First-principles data

* La$_2$Ti$_2$SiO$_9$ (#12), missing Ti atom, site 4g at 0 0.24 0: HSE06 transition level above valence band (+4/+3) 0.13 eV, transition level below conduction band (+4/+3) 4.13 eV, transition level above valence band (+3/+2) 0.18 eV, transition level below conduction band (+3/+2) 4.07 eV, transition level above valence band (+2/+1) 1.09 eV, transition level below conduction band (+2/+1) 3.16 eV
* Co$_5$RuGa$_6$ (#65): r²SCAN formation energy -0.21 eV/atom
* CrGa$_2$ (#123): r²SCAN nearest neighbours (Cr–Ga) 2.57 Å
* BaZrN$_2$ (#129): a model fitted to full electron-phonon transport (PBEsol, on bands fitted to HSE06's) best power factor with electrons, as a mean over directions, by a model fitted to full matrix elements 6.9 μW/(cm K²)
* Pd$_4$AuIn (#12), at 12 GPa: PBEsol (remark: without LO-TO splitting) highest zone-center phonon frequency 233 cm-1
* SrAl$_4$O$_7$ (#15): r2SCAN+rVV10 shear modulus 52 GPa, Young's modulus 136 GPa
* monoclinic TaCrTe4 (#12): r2SCAN+rVV10 states at the Fermi level per eV per atom of its element (Cr 3d) 0.086, states at the Fermi level per eV per atom of its element (Ta 5d) 0.27, states at the Fermi level per eV per atom of its element (Te 5s) 0.002, states at the Fermi level per eV per atom of its element (Te 5p) 0.093
* Bi$_4$Ge$_3$O$_{12}$ (#139): rev-vdW-DF2 hole mass (harmonic mean over directions) 1.304 m_e
* Ni$_3$Sn$_4$(001)/AgCl(100): r2SCAN+rVV10 (remark: this method failed a lab check: work of separation) work of separation 0.96 J/m²
* Al2Ge (Cmcm): r²SCAN calculated band gap 0.00 eV
* AgOs$_2$S$_2$Cl (#139): r²SCAN density 8.15 g/cm³, energy above competing phases 291 meV/atom, cohesive energy 4.56 eV/atom, states at Fermi level 0.21 per eV per atom
* ZrNbSe$_2$Te$_2$ (#10): rev-vdW-DF2 (remark: without LO-TO splitting) highest zone-center phonon frequency 251 cm-1
* Be$_2$ZnH$_6$ (#72): r2SCAN shifted to the HSE06 gap refractive index at long wavelengths 1.80, electronic permittivity 3.23, refractive index at 589 nm 1.83, birefringence at long wavelengths 0.029, birefringence at 589 nm 0.033, Abbe number 33
* Cs$_3$AgGe$_4$ (#59): MACE-MPA-0 (machine-learned potential) shear modulus (Hill average) 7.85 GPa, Young's modulus (Hill average) 20.27 GPa, Poisson's ratio (Hill average) 0.290, longitudinal speed of sound in a polycrystal 2.484 km/s, transverse speed of sound in a polycrystal 1.350 km/s, elastic Debye temperature 132.9 K
* PbBi2Ta2O9 (Cmcm): r²SCAN calculated band gap 2.42 eV
* Ca$_2$Pt$_4$Zn$_3$ (#64): r²SCAN elastic constant (C44) 48.7 GPa, elastic constant (C55) 63.9 GPa, elastic constant (C66) 23.7 GPa
* Ruddlesden-Popper Ba$_2$ZrO$_4$ (#139), at 6 GPa: r²SCAN lowest optical phonon at the zone centre (negative if imaginary) 94.90 cm⁻¹, mean electronic relative permittivity 4.199, long-wavelength refractive index (mean over directions) 2.049, birefringence (extraordinary less ordinary index) 0.040
* Zn$_2$SiS$_4$ (#121), electron carriers: r2SCAN + SOC Seebeck coefficient at 600 K (doping 1e+18 per cm³) -465 μV/K, Seebeck coefficient at 600 K (doping 1e+19 per cm³) -272 μV/K, Seebeck coefficient at 600 K (doping 1e+20 per cm³) -124 μV/K, Seebeck coefficient at 600 K (doping 1e+21 per cm³) -88 μV/K
* La$_4$PtGa$_3$ (#25): r²SCAN electrons per atom (filled shells, La 5d) 2.1, band centre from the Fermi level (filled shells, La 5d) -1.68 eV, electrons per atom (filled shells, La 4f) 0.1, band centre from the Fermi level (filled shells, La 4f) -1.32 eV, electrons per atom (filled shells, Pt 5d) 8.9, band centre from the Fermi level (filled shells, Pt 5d) -3.46 eV
* Na4Tb3PuS8 (R-3m): r²SCAN electron density of states mass 10 m_e, effective density of conduction states at 300 K 8.5e+20 per cm³, distance to the next conduction band of its spin 0.02 eV, hole density of states mass 20 m_e, effective density of valence states at 300 K 2.2e+21 per cm³, distance to the next valence band of its spin 0.14 eV
* BiNiO$_3$ (#146): r2SCAN+U electrons per atom (filled shells, Bi 6s) 1.8, band centre from the Fermi level (filled shells, Bi 6s) -8.46 eV, electrons per atom (filled shells, Bi 6p) 1.3, band centre from the Fermi level (filled shells, Bi 6p) -3.85 eV, electrons per atom (filled shells, Ni 3d) 8.1, band centre from the Fermi level (filled shells, Ni 3d) -3.69 eV
* Ni(SCN)$_2$ (#12): r2SCAN+rVV10 and HSE06 static dielectric constant 5.3
* RbYZnBr$_6$ (#149): r2SCAN + SOC valence spin splitting 22 meV, valence spin splitting coefficient α 0.10 eV Å, conduction spin splitting 0.00 meV
* Rb$_2$Cu$_2$TiS$_4$ (#132), missing Rb atom, in the growth that favours it most: r2SCAN with HSE06 band edges (remark: further charges may be stable) formation energy with Fermi level at valence band top (charge -1) 0.82 eV
* Mg$_3$NiO$_4$ (#221): Boltzmann equation in r2SCAN (remark: without scattering by spins) ratio of the best direction's lattice thermal conductivity to the worst's at 300 K by the Boltzmann equation in r2SCAN 1.00, lattice thermal conductivity in its worst direction at 300 K by the Boltzmann equation in r2SCAN 39.43 W/(m K), mean lattice thermal conductivity at 300 K by the Boltzmann equation in r2SCAN 39.43 W/(m K)
* Ag5CuAu2 (Pmm2): EAM (force field) bulk modulus 119 GPa
* BaSiN$_2$ (#64), neutral missing Si atom, Si-rich: r²SCAN change of net moment 0.0 μB
* 3R-WS$_2$ (#160), p-type carriers: PBEsol on HSE06 bands (remark: The mobility isn't shown to be converged with the carriers' mesh of wavevectors) drift mobility at 300 K 550 cm²/(V s), weighted mobility at 300 K 270 cm²/(V s), diffusion coefficient at 300 K 14 cm²/s, momentum relaxation time at 300 K 200 fs, conductivity mass at 300 K 0.64 m_e, density of states mass of all valleys at 300 K 0.62 m_e
* CuAlSeS (#9), (110) surface plane, terminated by S over Al, S and Al, from the bulk band edges: HSE06 surface electron affinity 3.49 eV
* YCuSb$_2$ (#129), (001) surface plane: RPA, on RPBE's structures adsorption energy of OH in the RPA -1.76 eV
* ordered Mg$_{0.5}$Hg$_{0.5}$SnAs$_2$ (#82), p-type carriers: HSE06 + SOC highest power factor over relaxation time (300 K) 8.1 ×10¹⁰ W/(m K² s), highest power factor over relaxation time (600 K) 28 ×10¹⁰ W/(m K² s), highest power factor over relaxation time (900 K) 52 ×10¹⁰ W/(m K² s)
* Y2Mn3FeGe4 (P-4m2): r²SCAN electrons per atom (filled shells, Ge 4s) 1.4, band centre from the Fermi level (filled shells, Ge 4s) -9.48 eV, electrons per atom (filled shells, Ge 4p) 3.3, band centre from the Fermi level (filled shells, Ge 4p) -3.44 eV